Calculated properties

Task: estimate the r2SCAN+rVV10 result for C42H18F8O4 (P-1).
Answer: mean C Bader volume 9.3 Å3, mean H Bader volume 6.2 Å3, mean O Bader volume 18.7 Å3 and mean F Bader volume 15.6 Å3

Task: estimate the r2SCAN result for MgSnAs2O8 (C2/m, #12) (at 600 kelvin).
Answer: intragranular κ_lat along the a axis (grain size 100 nm) 3.0 W/m-K, b-axis lattice thermal conductivity of a single 100 nm grain 4.6 W/m-K and lattice thermal conductivity κ_L of an individual 100 nm crystallite along the c axis 2.7 W/m-K

Task: estimate the r2SCAN result for HfTe (21-31) (P-6m2, #187) (outermost layer Te, subsurface Hf).
Answer: electron work function 4.4 eV

Q: What does r2SCAN+rVV10 give for orthorhombic germanium(IV) sulfide (Fdd2, #43) (at 300 kelvin)?
A: The median mean free path of heat-carrying phonons is 9.5 nm, the median phonon group velocity (heat-carrying modes) is 1.5 km s⁻¹ and the median lifetime of heat-carrying phonons is 5.6 ps.

Q: What does r2SCAN+rVV10 give for PaSc2K2Se6 (C2/m, #12)?
A: The effective mass of electrons is 1.40 m_0.

Q: What does r2SCAN give for EuPd2Al3 (P6/mmm)?
A: The Im ε_inter at ħω = 3 eV is 7.7 and the Im ε_inter at ħω = 5 eV is 6.2.

Task: estimate the r2SCAN+rVV10 result for Cs2PtBr4 (P4/mmm).
Answer: effective hole mass parallel to the ab plane 14 m_0 and m_h* (∥ c) 6.0 m_0

Task: estimate the r2SCAN+rVV10 result for melt-quenched amorphous (Al0.55B0.45)2O3 (remark: a learned potential made the glass).
Answer: specific heat capacity in the harmonic approximation at 500 K 1.10 J g⁻¹ K⁻¹ and specific heat capacity in the harmonic approximation at 600 K 1.18 J g⁻¹ K⁻¹

Q: What does MACE-MPA-0 (machine-learned potential) give for ZnFe6Ge (P4/mmm, #123) (remark: without LO-TO splitting)?
A: The ω_max(Γ) is 245 1/cm.

Q: What does r2SCAN+rVV10 give for SnSrSe2 (Cm, #8)?
A: The calculated min. direct gap (incl. SOC) is 0.52 eV.

Q: What does r2SCAN give for BaMg4Zn2 (Cmmm)?
A: The unsigned quadrupole coupling constant (QCC) of Zn is 3.16 MHz and the highest nuclear quadrupole resonance frequency of zinc is 0.906 MHz.

Task: estimate the r2SCAN+SOC result for ZnTi6As2 (P-62m, #189).
Answer: ΔE_f -0.7 eV per atom

Task: estimate the PBEsol result for SnGa5Ba5 (P-6m2, #187) (-2.4% equibiaxial strain in (0001)).
Answer: volume 29 Å³ per atom

Q: What does r2SCAN+rVV10 give for Fe2NbTe3 (P21/m) (remark: metallic, and in good metals electrons carry most of the heat)?
A: The K/G is 1.52, the longitudinal sound velocity v_L is 2.92 km s⁻¹, the transverse acoustic velocity is 1.73 km s⁻¹, the Debye sound velocity v_D is 1.91 km s⁻¹, the Debye temperature (Θ_D) is 197 K and the minimum lattice thermal conductivity is 0.42 W/m-K.

Q: What does r2SCAN give for CuCoP (F-43m, #216)?
A: The DOS within ~0.2 eV of E_F is 0.775 states/eV per atom, the Fermi velocity averaged over the Fermi surface is 4.666 10⁵ m/s, the Hill shear modulus is 61.68 GPa, the E_VRH is 166.2 GPa, the second-order elastic constant C11 is 247.5 GPa and the second-order elastic constant C12 is 148.0 GPa.

Q: What does r2SCAN+rVV10 give for CsNa4Br5 (C2/m)?
A: The energy offset between the first and second valence bands is 0.00 eV.

Task: estimate the r2SCAN result for single-layer MoS2 with a Mg0.6Zr0.4O1.4 overlayer (remark: a learned potential made the glass; this method failed its lab check).
Answer: insulator density 4.091 g/cm³ and electronic dielectric constant of the gate insulator 3.584

Task: estimate the r2SCAN+rVV10 result for BiAuRb2 (Cmcm, #63).
Answer: calculated energy gap 1.3 eV

Task: estimate the r2SCAN result for GaZnV4N2 (P-6m2, #187).
Answer: ρλ along the worst axis 80.4 ×10⁻¹⁶ Ω m²

Task: estimate the r2SCAN + spin-orbit coupling result for Mg3Si9B36C (R3m, #160) (remark: The undoped crystal's own electrons and holes change the coefficient by 10 μV/K or more up to 10¹⁸ per cm³ at 900 K, and the second set's often at heavier doping and lower temperature too. Those values hang on the gap, and on giving electrons and holes the same relaxation time. r2SCAN usually makes a gap too narrow. HSE06 gives these bands a gap of 1.64 eV).
Answer: relaxation-time-normalized electrical conductivity of the undoped crystal at 600 K 8.4e-05 ×10¹⁸ per Ω m s and relaxation-time-normalized electrical conductivity of the undoped crystal at 900 K 0.0072 ×10¹⁸ per Ω m s

Task: estimate the r2SCAN with HSE06 band edges result for Li on Sr's site in brownmillerite Sr2In2O5 (Ima2) (remark: further charges may be stable).
Answer: trap level E_t − E_v (0/−1) 0.34 eV and trap depth E_c − E_t (0/−1) 1.96 eV

Q: What does r2SCAN and r2SCAN+rVV10 give for Se2F (P1) (remark: signs depend on the cell's orientation)?
A: The ionic Pockels coefficient r13 is -17.0 pm/V, the ionic Pockels coefficient r11 is 13.6 pm/V, the ionic Pockels coefficient r53 is 10.3 pm/V, the ionic Pockels coefficient r31 is 8.78 pm/V, the ionic Pockels coefficient r51 is -6.69 pm/V and the ionic Pockels coefficient r12 is -4.53 pm/V.

Q: What does r2SCAN+rVV10 shifted to the HSE06 gap give for C17H13F4NO (P-1)?
A: The refractive index n along [100] at λ = 589 nm is 1.54, the index of refraction at 589 nm for light polarized 14° from the c-axis is 1.86 and the index of refraction at 589 nm along a principal axis tilted 30° from b is 2.14.

Q: What does r2SCAN give for Mo3Nb4Ge (Im-3m, #229)?
A: The mean E_vac for a set of vacancies is 2.42 eV.

Q: What does r2SCAN give for AlInAu2Sr (P4/nmm, #129)?
A: The occupation n_5d per Au atom is 9.7, the centroid of the occupied Au 5d PDOS (E_F = 0) is -5.12 eV, the occupation n_5s per In atom is 1.3, the centroid of the occupied In 5s PDOS (E_F = 0) is -5.49 eV, the occupation n_5p per In atom is 2.4 and the centroid of the occupied In 5p PDOS (E_F = 0) is -2.87 eV.

Q: What does r2SCAN+rVV10 give for N2H8S2O5 (Pnma, #62)?
A: The ΔE_hull is 77 meV atom⁻¹, the cohesive energy is 3.71 eV per atom and the density ρ is 1.93 g/cm³.

Q: What does r2SCAN give for a neutral calcium monovacancy (V_Ca) in a sheet of CaPS3 (40-atom simulation cell)?
A: The z_max − z_min of the atomic positions is 3.524 Å, the average outward displacement of the defect's nearest neighbors is 0.090 Å and the maximum atomic displacement in the host lattice is 0.288 Å.

Q: What does r2SCAN+U give for KNiC2O6 (R-3, #148)?
A: The C–O nearest-neighbor distance is 1.28 Å, the Ni–O nearest-neighbor distance is 2.03 Å and the K–O nearest-neighbor distance is 2.70 Å.

Q: What does r2SCAN+rVV10 with HSE06 band edges give for bromine at the selenium position (Br_Se) in BaB2Se4 (Cc, #9) (4a position (0.1, 0.22, 0.53), optimal growth conditions for forming this defect)?
A: The ΔH_f (E_F = E_VBM + E_g/2) is 1.59 eV.

Q: What does r2SCAN with hybrid band edges give for GaN with a Hf2La2O7 overlayer (remark: a learned potential made the glass; this method failed a lab check: barrier for electrons)?
A: The E_c(insulator) - E_c(semiconductor) is 1.916 eV.

Q: What does r2SCAN0 give for c-zirconium(IV) nitride (I-43d, #220) (r²SCAN-relaxed geometry)?
A: The calculated energy gap is 2.5 eV.
In the lab, it shows a band gap of 1.6 eV (cubic (c-Zr3N4)).

Task: estimate the r2SCAN + spin-orbit coupling result for negative charge carriers (e⁻) in In3ScY2Te6 (C2/m, #12) (remark: The undoped crystal's own electrons and holes change the coefficient by 10 μV/K or more up to 10²⁰ per cm³ at 300 K, up to 10²¹ at 600 K and up to 10²¹ at 900 K, and the second set's often at heavier doping and lower temperature too. Those values hang on the overlap, and on giving electrons and holes the same relaxation time. r2SCAN can close a real gap. HSE06 gives these bands no gap).
Answer: maximum power factor per unit relaxation time (PF/τ) at room temperature 16 ×10¹⁰ W/(m K² s), maximum power factor per unit relaxation time (PF/τ) at 600 K 24 ×10¹⁰ W/(m K² s) and maximum power factor per unit relaxation time (PF/τ) at 900 K 30 ×10¹⁰ W/(m K² s)